Simulation summary

With r2SCAN+rVV10, we obtain for Tl2C2O4 (P21/c) a computed bandgap energy of 3.0 eV.
Calculations on hole transport in Sc₂O₂S (#194) with HSE06+SOC yield a S at carrier concentration 1e+18 cm⁻³ and T = 600 K of 672 uV/K, a S at carrier concentration 1e+19 cm⁻³ and T = 600 K of 474 uV/K, a S at carrier concentration 1e+20 cm⁻³ and T = 600 K of 281 uV/K and a S at carrier concentration 1e+21 cm⁻³ and T = 600 K of 105 uV/K.
Calculations on F at the Se position in Ag₃PSe₄ (#31) (4b lattice site, (x, y, z) = (0.23, 0.64, 0.5), growth limit where this defect forms most easily) with r2SCAN with HSE06 band edges yield a formation energy (charge +1, Fermi level at VBM) of 0.45 eV and a formation energy (charge -1, Fermi level at VBM) of 3.00 eV.
Calculations on Li₃Ni₂OsO₆ (#12) with r2SCAN+U yield a V/N of 9 A^3/atom.
With r2SCAN+SOC, we obtain for conduction-band electrons in Ga₂S₃ (#44) a peak thermoelectric power factor per relaxation time at 300 K for a thermopower magnitude of 100 μV/K or more of 2.2 ×10¹⁰ W/(m K² s) and a peak thermoelectric power factor per relaxation time at 600 K for a thermopower magnitude of 100 μV/K or more of 17 ×10¹⁰ W/(m K² s).
With optB88-vdW, we obtain for Ti₂Ru (#63) a near-Fermi-level density of states (DOS, window half-width ≈ 0.2 eV) of 0.819 states/eV per atom.
With r2SCAN, we obtain for PuAmO3 (Pnma) a Pu–O nearest-neighbor distance of 2.25 Å and an Am–O nearest-neighbor distance of 2.38 Å.
With r2SCAN, we obtain for ZrPdIn (P63/mmc) a V/N of 19 A^3/atom.